First-principles data

- monoclinic C3Ti2W (Cm): r2SCAN+SOC unit cell volume (12 atoms) 127.8 Å³
- monoclinic Ba5S6Sn (C2/m): PET-OMat-S (machine-learned potential) cell volume V 774.1 Å³, number of atoms in the cell 24, volume per atom 32.26 Å³
- TiNi5Ge (I4/mmm): DFT-r2SCAN volume of the conventional unit cell (140 atoms) 1600 Å³
- monoclinic Ni2W3 (C2/m): DFT-r2SCAN conventional cell volume 136.8 Å³, number of atoms in the cell 10
- tetragonal BiCu4O4 (P4/mmm): r2SCAN+rVV10 conventional cell volume 107.5 Å³, number of formula units Z 1
- simple cubic Sb: DFT (LDA) cell volume 28.41 Å³, number of atoms in the cell 1
- WCu7 (Fm-3m): DFT-HSE06 cell volume V 403.9 Å³, number of atoms in the cell 32
- rhombohedral Ga16La15O48Y (R32): DFT-HSE06 volume of the unit cell (hexagonal axes) 2808 Å³, number of formula units Z 3
- Pt4Bi7Sb (R3): DFT-PBEsol unit cell volume (hexagonal axes, Z = 3) 898.3 Å³, volume per atom 24.95 Å³
- orthorhombic GeS2Tl (Pnma): r2SCAN+rVV10 cell volume V 811.8 Å³, number of formula units Z 8
- orthorhombic HfNbO8Zr2 (Pmm2): CHGNet 0.3.0 (machine-learned potential) conventional cell volume (12 atoms) 137.5 Å³
- monoclinic H2O4Te (P2_1): r2SCAN+rVV10 volume of the unit cell (Z = 2) 129.5 Å³
- rhombohedral Li2Se6TaV (R3): DFT-PBEsol unit cell volume (hexagonal axes) 609.7 Å³, number of atoms in the cell 30
- ZrSi2N4 (Fd-3m): GFN1-xTB (tight binding) cell volume 575.7 Å³, number of atoms in the cell 56
- pyrite-type O2Pb (Pa-3): DFT-r2SCAN conventional cell volume 154.6 Å³, number of atoms in the cell 12
- tetragonal Li2Nb5Pd (P4/nmm): DFT-r2SCAN cell volume (16 atoms) 280.5 Å³, volume per atom 17.53 Å³
- rhombohedral CSn (R3m): DFT-PBEsol unit cell volume (hexagonal axes, Z = 24) 764.8 Å³
- cubic perovskite SrFeO3 (Pm-3m): HSE12 unit cell volume 56.18 Å³, number of formula units Z 1
- cubic H3MnNa (Pm-3m): SevenNet-0 (machine-learned potential) (remark: not the ground state) unit cell volume 45.44 Å³, number of atoms in the cell 5
- orthorhombic NiO24Ti11 (C222): r2SCAN+U unit cell volume (72 atoms) 814.3 Å³
- cubic Ca6S6Se2Sn (Fm-3m): DFT-HSE06 unit-cell volume (Z = 4) 1518 Å³
- beta-Cu2HgI4: r2SCAN+rVV10 unit cell volume (14 atoms) 449.0 Å³, volume per atom 32.07 Å³
- cubic Ag2NTa3 (P4_132): DFT-r2SCAN unit cell volume 357.1 Å³, number of formula units Z 4
- Na5LiAl2F12 (R3): DFT-r2SCAN unit cell volume (hexagonal axes) 673.2 Å³, number of formula units Z 3, volume per atom 11.22 Å³